{"formula": "SrCu4Sn2", "sg": "I4/mcm", "case": "(110) surface, ending in half a plane of Sr over Sn", "xc": "r2SCAN", "surface energy per unit area [J m-2]": 0.95}
{"formula": "tetragonal Sr-Mg compound SrMg4", "sg": "I4/m", "case": "(0 0 1)-oriented surface, film thickness 10.6 Å", "xc": "HSE06", "remark": "doubtful: it includes the strain energy of another functional's geometry", "surface energy per unit area [J m-2]": 0.57}
{"formula": "monoclinic Zr2Nb2C3 (zirconium niobium carbide)", "sg": "C2/m", "case": "(2 0 1)-oriented surface", "xc": "r2SCAN", "surface energy per unit area [J m-2]": 2.36}
{"formula": "orthorhombic Ti3Ge (titanium germanide)", "sg": "Cmcm", "case": "(0 1 0)-oriented surface, film thickness 9.1 Å", "xc": "r2SCAN+SOC", "remark": "doubtful: it includes the strain energy of another functional's geometry", "surface energy per unit area [J m-2]": 1.84}
{"formula": "ThCuAs2", "sg": "P4/nmm", "case": "(102) surface", "xc": "r2SCAN", "surface energy per unit area [J m-2]": 0.99}
{"formula": "monoclinic Ba2CrO4 (barium chromium oxide)", "sg": "P21/c", "case": "(0 1 1)-oriented surface, outermost layer O, subsurface O and Ba", "xc": "r2SCAN+U", "surface energy per unit area [J m-2]": 0.72}
{"formula": "orthorhombic ZnGeN2", "sg": "Pna21", "case": "(2 1 0)-oriented surface", "xc": "r2SCAN", "remark": "may be polar", "surface energy per unit area [J m-2]": 1.97}
{"formula": "orthorhombic Sr-Au-Zn compound Sr2Au5Zn5", "sg": "Pmmm", "case": "(1 1 1)-oriented surface", "xc": "r2SCAN", "surface energy per unit area [J m-2]": 0.90}